DFT results

r2SCAN predicts that hexagonal La2O3 has a unit cell volume (5 atoms) of 82.16 Å³.